{"formula": "Ru2PtAl3", "sg": "Cmmm", "case": "at 4.5 GPa", "xc": "PET-OMAD-S (machine-learned potential)", "lowest optical-branch frequency at the BZ center (negative for an imaginary mode) [cm^-1]": 118.9}
{"formula": "calcium oxide", "case": "-0.8% uniaxial strain along [110]", "xc": "PBEsol", "lowest optical-branch frequency at the BZ center (negative for an imaginary mode) [cm^-1]": 271.3, "mean electronic dielectric constant ε_∞": 3.855, "zero-frequency electronic refractive index (directional average)": 1.963, "experimental value": "unstrained CaO (NaCl type, Fm-3m): electronic permittivity = 3.28; unstrained CaO (lime, Fm-3m): refractive index = 1.84 (average index)"}
{"formula": "AlNbO4", "sg": "F-43m", "xc": "PBEsol", "lowest optical-branch frequency at the BZ center (negative for an imaginary mode) [cm^-1]": 48.17, "mean electronic dielectric constant ε_∞": 2.314, "zero-frequency electronic refractive index (directional average)": 1.521, "birefringence (n_e − n_o)": 0.000}
{"formula": "Sr2STe", "sg": "P4/mmm", "case": "on the lattice of Ba2STe", "xc": "HSE06", "lowest optical-branch frequency at the BZ center (negative for an imaginary mode) [cm^-1]": -62.16}
{"formula": "Al1 W1", "sg": "Cmcm", "xc": "HSE06", "lowest optical-branch frequency at the BZ center (negative for an imaginary mode) [cm^-1]": -64.29}
{"formula": "Al1 Pt7", "sg": "Fm-3m", "xc": "PET-OMAD-S (machine-learned potential)", "lowest optical-branch frequency at the BZ center (negative for an imaginary mode) [cm^-1]": 61.73}
{"formula": "Pb5Se3Te2", "sg": "Immm", "case": "at 1 GPa", "xc": "GFN1-xTB (tight binding)", "lowest optical-branch frequency at the BZ center (negative for an imaginary mode) [cm^-1]": -70.25}
{"formula": "H5NI2", "sg": "Imm2", "xc": "r2SCAN+D3(BJ)", "lowest optical-branch frequency at the BZ center (negative for an imaginary mode) [cm^-1]": 52.81}